According to r2SCAN, Fe6Ca5O14 (space group Cm) has a magnetization M of 0.00 μB per atom.